DFT results

1. AsBiMg$_{3}$ [C2/m]: LDA (remark: doubtful: it includes the strain energy of another functional's geometry) ΔH$_{f}$ -0.4 eV/atom
2. S$_{2}$Se$_{4}$Ti$_{2}$V [P3m1]: PBE+D3(BJ) ΔH$_{f}$ -1.1 eV/atom
3. ordered Sn$_{0.5}$Ge$_{0.5}$F$_{2}$ [C222$_{1}$]: r²SCAN+rVV10 ΔH$_{f}$ -2.3 eV/atom
4. Br$_{3}$LuSe$_{2}$W [P-3]: r²SCAN+rVV10 ΔH$_{f}$ -1.4 eV/atom
5. Cu$_{3}$LiSe$_{4}$Sr$_{2}$ [Pmc2$_{1}$]: r²SCAN+rVV10 ΔH$_{f}$ -1.2 eV/atom
6. CaMn$_{3}$O$_{12}$Pt$_{4}$ [Im-3]: r²SCAN ΔH$_{f}$ -1.3 eV/atom
7. ordered Ti$_{1.5}$Zr$_{1.5}$N$_{2}$ [Cm]: PBE (remark: doubtful: it includes the strain energy of another functional's geometry) ΔH$_{f}$ -1.3 eV/atom
8. AsHgZn [F-43m]: AM05 ΔH$_{f}$ 0.2 eV/atom
9. CsCd(NO2)3 [R3]: HSE06 ΔH$_{f}$ -0.6 eV/atom
10. BBe$_{3}$O$_{7}$Ta [R3m]: r²SCAN ΔH$_{f}$ -2.9 eV/atom
11. AgF$_{8}$V [P-1]: r²SCAN+U ΔH$_{f}$ -2.1 eV/atom
12. AsAuO$_{4}$ [C2/c]: r²SCANh ΔH$_{f}$ -0.8 eV/atom
13. C5H10PN [Cm]: r²SCAN+D4 ΔH$_{f}$ -0.1 eV/atom
14. Ag$_{3}$P$_{2}$Tl$_{3}$ [R-3m]: r²SCAN+rVV10 ΔH$_{f}$ 0.1 eV/atom
15. Al$_{2}$Co$_{3}$Zn [P-3m1]: r²SCAN ΔH$_{f}$ -0.3 eV/atom
16. C$_{3}$HfTa$_{2}$ [I4/mmm]: PBEsol ΔH$_{f}$ -0.8 eV/atom